Calculated properties

Within r²SCAN, hexagonal SrRh4B (space group P6/mmm, hexagonal) is found to have a plasma frequency of 3.82 eV, a rms Fermi velocity of 2.95 ×10⁵ m/s, a resistivity times mean free path of 11.0 ×10⁻¹⁶ Ω m², a lowest plasma frequency of 3.73 eV, a highest plasma frequency of 3.97 eV and a resistivity times mean free path along best axis of 9.08 ×10⁻¹⁶ Ω m².
tetragonal YCuSi (space group I41md, tetragonal) was studied in r²SCAN, where its states at the Fermi level per eV per atom of its element (Y 4d) equals 0.96, its states at the Fermi level per eV per atom of its element (Cu 3d) equals 0.14 and its states at the Fermi level per eV per atom of its element (Si 3p) equals 0.40.
CuSbO3F (space group P-1) (at 600 K) was studied in r²SCAN, where its frequency below which heat is carried in 100 nm grains (50%) equals 69 cm-1 and its frequency below which heat is carried in 100 nm grains (90%) equals 278 cm-1.
Within r²SCAN, Mg3Ag4Ga (space group R-3m) is found to have a nearest neighbours (Ag–Ga) of 2.80 Å and a nearest neighbours (Mg–Ag) of 2.82 Å.
Within r²SCAN, tetragonal NaLiIn2Te4 (space group I-4, tetragonal) (+1.5% shear, axes [001] and [100]) is found to have a mean distance to the nearest neighbour of 2.835 Å, a shortest distance from In to its first shell of neighbours of 2.799 Å and a longest distance from In to its first shell of neighbours of 2.818 Å.
Within r²SCAN, Sm2ThS5 (space group Pnma) is found to have a rms displacement at 298 K (Sm, a) of 0.088 Å, a rms displacement at 298 K (Sm, b) of 0.089 Å, a rms displacement at 298 K (Sm, c) of 0.085 Å, a rms displacement at 298 K (Th, a) of 0.082 Å, a rms displacement at 298 K (Th, b) of 0.068 Å and a rms displacement at 298 K (Th, c) of 0.075 Å.
Within r²SCAN+rVV10 with HSE06 band edges, As2Te3(100) (C2/m)/MoSe2(0001) (P63/mmc) is found to have a valence offset (film less substrate) of 0.485 eV and a conduction offset (film less substrate) of -0.252 eV.
Within mTASK, tetragonal NaAu3ZrTe4 (space group P-42m, tetragonal) (-2.4% isotropic strain within the (100) plane) is found to have a calculated band gap of 1.25 eV.